First-principles data

Compound & Space group & Theory & net moment m per formula unit [μ_B] \\
\hline
Na16W5Mo3O32 & P-43m & DFT-r2SCAN & 0.00 \\